Simulation summary

ordered Mg1.5Zn3.5Au [R-3m]
functional: r2SCAN meta-GGA
mean Mg Bader volume: 6.9 Å³
mean Au Bader volume: 24.2 Å³
mean Zn Bader volume: 18.3 Å³

K4CaZn3F12 [Im-3m]
functional: r2SCAN meta-GGA
electron effective mass for density of states calculations: 0.53 m0
conduction band effective density of states N_c at 300 K: 9.7e+18 cm⁻³
energy distance from the lowest conduction band to the next: 3.08 eV
effective mass of holes: 1.5 m0
valence band DOS mass: 1.4 m0
effective valence band density of states (300 K): 4.1e+19 cm⁻³

Ir3Si4 [Pnma], neutral iridium vacancy defect, 4c site (0.18, 0.25, 0.0), under Ir-rich conditions
functional: r2SCAN meta-GGA
unrelaxed defect formation energy: 3.71 eV
net magnetic moment change Δμ: 0.0 μ_B

Zn5I2O12 [R-3]
functional: r2SCAN meta-GGA
crystallographic density D_x: 6.11 g cm⁻³
decomposition energy ΔE_d (compound minus competing phases): -14 meV/atom
cohesive energy per atom: 3.32 eV per atom

AuIrS2 [P2/c]
functional: r2SCAN meta-GGA
principal EFG component V_zz at the S site: -2.59 ×10²¹ V/m²
EFG asymmetry parameter η at the S site: 0.81
absolute value of eQV_zz/h at the sulfur nucleus: 4.34 MHz
highest zero-field quadrupole resonance frequency of the S nuclei: 2.40 MHz

CsNdHgTe3 [Cmcm]
functional: HSE06 hybrid DFT
remark: 4f levels left out
calculated minimum direct energy gap: 1.70 eV
calculated band gap in the presence of spin-orbit coupling: 1.47 eV
calculated E_g^dir (with SOC): 1.47 eV

MgIn2GeN4 [I-42m], -1.5% (100) biaxial strain, out-of-plane dimension fixed
functional: RS-DDH
calculated direct gap E_g,dir: 2.243 eV

F-43m InSb(100) on P42/mnm ZnSb2O6(100)
functional: r2SCAN+rVV10
work of separation per unit area: 1.20 J m-2
shortest interfacial contact distance: 1.94 Å
interfacial dipole shift: -2.25 eV